Computed values

Mg2Pd2Au (C2/m, monoclinic) / r2SCAN / electronic density of states N(EF) with SO coupling 0.32 per eV per atom
Mg2In (P-62m, hexagonal) / r2SCAN / rms vibrational amplitude of magnesium along a single axis at T = 298 K 0.126 Å / rms vibrational amplitude of indium along a single axis at T = 298 K 0.121 Å
Ba3MgSi2O8 (P-3, trigonal), at 300 kelvin / r2SCAN / 3rd-order/2nd-order force ratio in percent for thermal displacements with classical statistics 14 / coherence contribution to lattice thermal conductivity in percent 53
Cu2InAlS4 (I-4), Sn on In's site, in the growth that favours it most / r²SCAN with HSE06 band edges / formation energy at the VBM for charge state +1 -0.42 eV / formation energy at the VBM for charge state 0 0.90 eV / formation energy at the VBM for charge state -1 2.62 eV
Ba2HfIrO6 (Fm-3m, cubic) / r2SCAN / average QTAIM atomic volume of Ba 21.2 Å^3 / average QTAIM atomic volume of Hf 9.7 Å^3 / average QTAIM atomic volume of Ir 11.9 Å^3 / average QTAIM atomic volume of O 12.1 Å^3
Sr5As3H (P6_3/mcm, hexagonal) / r²SCAN+rVV10 / average QTAIM atomic volume of Sr 20.4 Å^3 / average QTAIM atomic volume of As 42.1 Å^3 / average QTAIM atomic volume of H 15.5 Å^3
cubic SrCl2(111)/hexagonal MoSe2(0001) / r²SCAN+rVV10 with HSE06 band edges / valence band offset of SrCl2 with respect to MoSe2 -2.57 eV / conduction band offset of SrCl2 with respect to MoSe2 2.68 eV
ScAlO3 perovskite (Pnma, orthorhombic), Si_Al defect / r²SCAN with HSE06 band edges (remark: further charges may be stable) / number of unpaired spins in charge state +1 0.00 / number of unpaired spins in charge state 0 1
Ca3Cu4Sn4 (Immm, orthorhombic) / r2SCAN / unscreened Drude ħω_p 3.89 eV / minimum unscreened ħω_p over polarizations 3.52 eV / energy of the lowest plasmon mode 13.33 eV / solar absorptance αs (opaque) 47 % / VLT (10 nm film) 34 % / hyperbolic bandwidth 0.00 eV
LaYRuPd (F-43m, cubic) / r2SCAN / per-atom electron population of the occupied La(5d) states 2.2 / occupied La 5d band center relative to the Fermi level -2.25 eV / per-atom electron population of the occupied La(4f) states 0.2 / occupied La 4f band center relative to the Fermi level -1.63 eV / per-atom electron population of the occupied Y(4d) states 1.9 / occupied Y 4d band center relative to the Fermi level -1.98 eV
Ag2ZnSeBr2 (Cmc2_1, orthorhombic) / r²SCAN+rVV10 / electron effective mass me* along the c direction 0.18 m_0 / me*[010] 0.22 m_0 / me* along a 0.26 m_0
Ba3Bi2O5Se (P4/mmm, tetragonal) / GW (G0W0 from HSE06) / calculated lowest direct bandgap 1.266 eV